r²SCAN gives NaGdPdO3 in C2/m, #12 an effective mass of holes in the c direction of 0.49 m_0 and a hole eff. mass (b direction) of 2.9 m_0.

r²SCAN predicts that Mg3Cu4Ga4 in Immm, #71 has a real permittivity ε′ at 633 nm of -21 and an imaginary part of the dielectric function at 633 nm of 23.

r²SCAN+rVV10 gives SrCa2BiP in P4/mmm a hydrostatic pressure coefficient of the energy gap of 33.7 meV/GPa, a theoretical ∂E_g/∂(ln V) of -1.30 eV, a theoretical volume deformation potential of the minimum direct band gap of -1.30 eV and an incompressibility K of 38.5 GPa.

r²SCAN with HSE06 band edges gives a F dopant on a Se site in RuPSe in P2_1/c, #14 (in the growth environment that most promotes this defect) a defect formation energy E^f for a mid-gap Fermi level of 2.08 eV.

r²SCAN+DMFT at 600 K with a fixed double counting, paramagnetic, with an assumed rate for phonons predicts that MnBe2 in P6_3/mmc, #194 has a ρ(T = 600 K) calculated within DMFT of 108 micro-ohm cm.

r²SCAN+rVV10 with HSE06 band edges gives I-42d SiO2(110) on Fm-3m ScN(100) a valence band offset (SiO2 relative to ScN) of -3.44 eV and a conduction band offset (SiO2 relative to ScN) of 3.46 eV.

r²SCAN gives TaNiP8 in P-31c, #163 a plasma frequency of 2.88 eV, an RMS Fermi velocity of 3.50 ×10⁵ m/s, a product of resistivity and mean free path of 23.1 ×10⁻¹⁶ Ω m², a lowest free-carrier plasma energy of 2.83 eV, a largest principal plasma frequency of 2.98 eV and a ρ × λ (best axis) of 20.0 ×10⁻¹⁶ Ω m².

r²SCAN+rVV10 predicts that C16H13BrN2O4S in P-1 has a CBM effective mass of 4.10 m_0.

r²SCAN gives La5MnPb3 in Pbcm a ρ_calc of 7.82 g/cm³.

r²SCAN gives Rb3NaPu2O9 in P-3m1, #164 a mean atomic volume of 16 Å³ per atom.

r²SCAN+rVV10 gives Cu2MgTe3 in P2_1/m, #11 a product of resistivity and electron mean free path along the least favourable axis of 285 ×10⁻¹⁶ Ω m².

r²SCAN gives niobium trifluoride in I4/m, #87 a theoretical lowest direct bandgap of 0.80 eV.